Simulation summary

compound, space group, functional, Frohlich coupling (hole), Frohlich coupling (electron)
Hf2TiO6, P42/mnm, r2SCAN, 3.1, 4.9
high-pressure clinoenstatite (MgSiO3), C2/c, r2SCAN, 5.4, 1.9